formula, symmetry, system, theory, remark, result
SrPd₃O₆, Cmmm, -, r²SCAN, -, formation energy -1.09 eV/atom
Si, -, "Li migration by the interstitial mechanism, diamond-cubic, charge +1", CCSD(T) embedded in RPA+, -, barrier to long-range migration in 3D 0.66 eV
Ta₂ZnAl, Amm2, "(001) in-plane biaxial strain of +3%, no out-of-plane cell relaxation", r²SCAN, -, mean distance to the closest neighbouring atom 2.654 Å; minimum first-shell distance around Ta 2.750 Å; largest Ta–ligand distance in the first coordination shell 3.088 Å
C4H10K2O12P4Zn2, P-1, -, HSE, -, calculated energy gap 6.72 eV
BaNi₉P₅, P6₃/mmc, "(10-10) surface, a half layer of Ba termination above 2 Ni", r²SCAN, -, surface energy per unit area 1.64 J/m^2
GeSe₂, Fdd2, "vanadium dopant on a Ge site, Wyckoff site 16b, x = 0.12, y = 0.14, z = -0.02, growth conditions minimizing the defect formation energy", r2SCAN+rVV10 with HSE06 band edges, -, defect formation energy at mid-gap 0.99 eV
HoP, Fm-3m, -, r²SCAN, -, mean Bader basin volume V_Bader of Ho 15.7 Å3; mean Bader basin volume V_Bader of P 29.0 Å3
Y₂ScZn₂, P4/mbm, -, r²SCAN, -, ⟨q_Bader⟩(Y) 1.46 e; ⟨q_Bader⟩(Sc) 0.90 e; ⟨q_Bader⟩(Zn) -1.91 e
NaCu₃ZrSe₂S₂, Cmm2, -, r2SCAN0+SOC, -, E_onset (α = 10 μm⁻¹) 4.550 eV; reflectance at 589 nm 16.28 %; n at 589 nm 2.353; k at 589 nm 0.000; n at 193 nm 1.819; k at 193 nm 1.395
BaSr₂SnO, P4/mmm, -, r2SCAN+rVV10, -, G 35.5 GPa; Young's modulus of elasticity 85.2 GPa; Poisson's ratio ν 0.20; ρ_calc 5.17 g/cm3; inverse volume compressibility 47.3 GPa; universal anisotropy index (5G_V/GR + KV/KR − 6) 0.18
Bi₄GeS₇, Cm, p-type carriers, r2SCAN + SOC, "The undoped crystal's own electrons and holes change the coefficient by 10 μV/K or more up to 10¹⁹ per cm³ at 600 K and up to 10²⁰ at 900 K, and the second set's often at heavier doping and lower temperature too. Those values, of which some even have their sign reversed, hang on the gap, and on giving electrons and holes the same relaxation time. r2SCAN usually makes a gap too narrow. HSE06 gives these bands a gap of 0.56 eV", maximum power factor per unit relaxation time (PF/τ) at 300 K 15 ×10¹⁰ W/(m K² s); maximum power factor per unit relaxation time (PF/τ) at 600 K 24 ×10¹⁰ W/(m K² s); maximum power factor per unit relaxation time (PF/τ) at 900 K 25 ×10¹⁰ W/(m K² s)
CsScIn₂I₆, R3, -, r2SCAN+rVV10, -, calculated energy gap 1.55 eV
Sr2V2O7, C2/m, at 300 K, r²SCAN, -, median vg of heat-carrying phonons 2.8 km/s
LuMg₂ Laves phase, -, -, r²SCAN, -, Lu 5d partial density of states at the Fermi level per eV per Lu atom 1.46; Lu 4f partial density of states at the Fermi level per eV per Lu atom 0.001
K2Cd(CN)4, Fd-3m, -, r²SCAN, -, K0 17 GPa
Sr₃Cr₂O₆, I4/mmm, -, r2SCAN+U, -, vibrational contribution to the free energy at 50 K 56 meV/atom; vibrational contribution to the free energy at 100 K 54 meV/atom; vibrational contribution to the free energy at 200 K 43 meV/atom; vibrational contribution to the free energy at 298 K 24 meV/atom; vibrational contribution to the free energy at 600 K -72 meV/atom; vibrational contribution to the free energy at 1000 K -257 meV/atom